Simulation summary

At the HSE06 + SOC level, electron carriers in double perovskite Ba$_2$YNbO$_6$ shows a highest power factor over relaxation time (300 K) of 36 ×10¹⁰ W/(m K² s), a highest power factor over relaxation time (600 K) of 73 ×10¹⁰ W/(m K² s) and a highest power factor over relaxation time (900 K) of 110 ×10¹⁰ W/(m K² s). At the r2SCAN + SOC level, electron carriers in Ca$_4$MgAl$_2$Si$_3$O$_{14}$ (P1, no. 1) shows a highest power factor over relaxation time (300 K) of 2.9 ×10¹⁰ W/(m K² s), a highest power factor over relaxation time (600 K) of 7.9 ×10¹⁰ W/(m K² s) and a highest power factor over relaxation time (900 K) of 14 ×10¹⁰ W/(m K² s). At the HSE06 + SOC level, electron carriers in LiN$_3$ (C2/m, no. 12) shows a highest power factor over relaxation time (with a coefficient of at least 100 microvolt per K, 300 K) of 12 ×10¹⁰ W/(m K² s). According to HSE06 + SOC, holes in TeSe$_4$ (Cc, no. 9) has a highest power factor over relaxation time (300 K) of 9.8 ×10¹⁰ W/(m K² s), a highest power factor over relaxation time (600 K) of 18 ×10¹⁰ W/(m K² s) and a highest power factor over relaxation time (900 K) of 24 ×10¹⁰ W/(m K² s). According to HSE06 + SOC, electron carriers in MgS (R3m, no. 160) has a highest power factor over relaxation time (300 K) of 2.1 ×10¹⁰ W/(m K² s). According to HSE06 + SOC, holes in SrLaAgTe2S (Cmcm) has a highest power factor over relaxation time (300 K) of 5.6 ×10¹⁰ W/(m K² s), a highest power factor over relaxation time (600 K) of 15 ×10¹⁰ W/(m K² s) and a highest power factor over relaxation time (900 K) of 26 ×10¹⁰ W/(m K² s). At the HSE06 + SOC level, holes in K(HF)(H$_2$PO$_4$) (P2$_1$/c, no. 14) (remark: The holes are so heavy that they may hop rather than move in bands, which the calculation assumes) shows a highest power factor over relaxation time (900 K) of 2.4 ×10¹⁰ W/(m K² s). According to r2SCAN + SOC, electrons in cubic perovskite CsCaBr3 (Pm-3m) has a highest power factor over relaxation time (300 K) of 18 ×10¹⁰ W/(m K² s), a highest power factor over relaxation time (600 K) of 50 ×10¹⁰ W/(m K² s) and a highest power factor over relaxation time (900 K) of 83 ×10¹⁰ W/(m K² s). According to r2SCAN + SOC, electron carriers in RbAuO$_2$ (Cmcm, no. 63) has a highest power factor over relaxation time (300 K) of 16 ×10¹⁰ W/(m K² s), a highest power factor over relaxation time (600 K) of 39 ×10¹⁰ W/(m K² s) and a highest power factor over relaxation time (900 K) of 49 ×10¹⁰ W/(m K² s). According to HSE06 + SOC, holes in Ba$_3$WO$_6$ (P$\bar{1}$, no. 2) has a highest power factor over relaxation time (300 K) of 10 ×10¹⁰ W/(m K² s), a highest power factor over relaxation time (600 K) of 10 ×10¹⁰ W/(m K² s) and a highest power factor over relaxation time (900 K) of 11 ×10¹⁰ W/(m K² s). According to HSE06 + SOC, holes in MgTa$_2$N$_4$ (Cmcm, no. 63) has a highest power factor over relaxation time (300 K) of 8.8 ×10¹⁰ W/(m K² s), a highest power factor over relaxation time (600 K) of 24 ×10¹⁰ W/(m K² s) and a highest power factor over relaxation time (900 K) of 40 ×10¹⁰ W/(m K² s). At the r2SCAN + SOC level, electron carriers in alpha-Sn$_2$P$_2$O$_7$ shows a highest power factor over relaxation time (300 K) of 8.6 ×10¹⁰ W/(m K² s), a highest power factor over relaxation time (600 K) of 24 ×10¹⁰ W/(m K² s) and a highest power factor over relaxation time (900 K) of 36 ×10¹⁰ W/(m K² s). At the HSE06 + SOC level, electron carriers in Ba$_2$PdF$_6$ (Cmce, no. 64) (remark: The electrons are so heavy that they may hop rather than move in bands, which the calculation assumes) shows a highest power factor over relaxation time (300 K) of 4.6 ×10¹⁰ W/(m K² s), a highest power factor over relaxation time (600 K) of 3.0 ×10¹⁰ W/(m K² s) and a highest power factor over relaxation time (900 K) of 2.1 ×10¹⁰ W/(m K² s). At the HSE06 + SOC level, electron carriers in Pt$_3$Ge (I4/mcm, no. 140) shows a highest power factor over relaxation time (300 K) of 7.5 ×10¹⁰ W/(m K² s), a highest power factor over relaxation time (600 K) of 15 ×10¹⁰ W/(m K² s) and a highest power factor over relaxation time (900 K) of 20 ×10¹⁰ W/(m K² s). At the r2SCAN + SOC level, electron carriers in CuGaOS (P2$_1$/c, no. 14) (remark: The undoped crystal's own electrons and holes change the coefficient by 10 μV/K or more up to 10¹⁸ per cm³ at 600 K and up to 10¹⁹ at 900 K, and the second set's often at heavier doping and lower temperature too. Those values hang on the gap, and on giving electrons and holes the same relaxation time. r2SCAN usually makes a gap too narrow. HSE06 gives these bands a gap of 1.33 eV) shows a highest power factor over relaxation time (300 K) of 1.6 ×10¹⁰ W/(m K² s), a highest power factor over relaxation time (600 K) of 4.6 ×10¹⁰ W/(m K² s) and a highest power factor over relaxation time (900 K) of 8.4 ×10¹⁰ W/(m K² s). At the r2SCAN + SOC level, electron carriers in AgPt$_2$S$_4$ (P2/m, no. 10) (remark: The undoped crystal's own electrons and holes change the coefficient by 10 μV/K or more up to 10¹⁸ per cm³ at 600 K and up to 10¹⁹ at 900 K, and the second set's often at heavier doping and lower temperature too. Those values hang on the gap, and on giving electrons and holes the same relaxation time. r2SCAN usually makes a gap too narrow. HSE06 gives these bands a gap of 1.12 eV) shows a highest power factor over relaxation time (with a coefficient of at least 100 microvolt per K, 300 K) of 7.1 ×10¹⁰ W/(m K² s). According to r2SCAN + SOC, holes in La2Zr2O7 (Fd-3m) has a highest power factor over relaxation time (300 K) of 26 ×10¹⁰ W/(m K² s), a highest power factor over relaxation time (600 K) of 30 ×10¹⁰ W/(m K² s) and a highest power factor over relaxation time (900 K) of 29 ×10¹⁰ W/(m K² s). According to HSE06 + SOC, holes in BiS$_2$ (P2$_1$, no. 4) has a highest power factor over relaxation time (300 K) of 20 ×10¹⁰ W/(m K² s), a highest power factor over relaxation time (600 K) of 38 ×10¹⁰ W/(m K² s) and a highest power factor over relaxation time (900 K) of 44 ×10¹⁰ W/(m K² s). According to r2SCAN + SOC, holes in La$_2$SnS$_5$ (Pbam, no. 55) (remark: The undoped crystal's own electrons and holes change the coefficient by 10 μV/K or more up to 10¹⁸ per cm³ at 300 K, up to 10¹⁹ at 600 K and up to 10²⁰ at 900 K, and the second set's often at heavier doping and lower temperature too. Those values, of which some even have their sign reversed, hang on the gap, and on giving electrons and holes the same relaxation time. r2SCAN usually makes a gap too narrow. HSE06 gives these bands a gap of 0.60 eV) has a highest power factor over relaxation time (300 K) of 8.1 ×10¹⁰ W/(m K² s), a highest power factor over relaxation time (600 K) of 19 ×10¹⁰ W/(m K² s) and a highest power factor over relaxation time (900 K) of 28 ×10¹⁰ W/(m K² s). According to r2SCAN + SOC, electron carriers in Mg$_3$Sn(CO$_3$)$_4$ (R32, no. 155) has a highest power factor over relaxation time (300 K) of 6.3 ×10¹⁰ W/(m K² s), a highest power factor over relaxation time (600 K) of 14 ×10¹⁰ W/(m K² s) and a highest power factor over relaxation time (900 K) of 18 ×10¹⁰ W/(m K² s). At the HSE06 + SOC level, holes in CdBeS$_2$ (P$\bar{4}$m2, no. 115) shows a highest power factor over relaxation time (300 K) of 9.9 ×10¹⁰ W/(m K² s), a highest power factor over relaxation time (600 K) of 27 ×10¹⁰ W/(m K² s) and a highest power factor over relaxation time (900 K) of 51 ×10¹⁰ W/(m K² s). According to HSE06 + SOC, electrons in Y2Ag2Te3Se (Cm) has a highest power factor over relaxation time (300 K) of 6.5 ×10¹⁰ W/(m K² s), a highest power factor over relaxation time (600 K) of 22 ×10¹⁰ W/(m K² s) and a highest power factor over relaxation time (900 K) of 44 ×10¹⁰ W/(m K² s). According to r2SCAN + SOC, holes in Ag$_2$CuVTe$_4$ (P$\bar{4}$2m, no. 111) (remark: The undoped crystal's own electrons and holes change the coefficient by 10 μV/K or more up to 10¹⁸ per cm³ at 600 K and up to 10¹⁹ at 900 K, and the second set's often at heavier doping and lower temperature too. Those values hang on the gap, and on giving electrons and holes the same relaxation time. r2SCAN usually makes a gap too narrow) has a highest power factor over relaxation time (with a coefficient of at least 100 microvolt per K, 300 K) of 6.3 ×10¹⁰ W/(m K² s). At the r2SCAN + SOC level, holes in AgInSeS (Cc, no. 9) (remark: The undoped crystal's own electrons and holes change the coefficient by 10 μV/K or more up to 10¹⁹ per cm³ at 900 K, and the second set's often at heavier doping and lower temperature too. Those values, of which some even have their sign reversed, hang on the gap, and on giving electrons and holes the same relaxation time. r2SCAN usually makes a gap too narrow. HSE06 gives these bands a gap of 1.22 eV) shows a highest power factor over relaxation time (with a coefficient of at least 100 microvolt per K, 300 K) of 8.8 ×10¹⁰ W/(m K² s).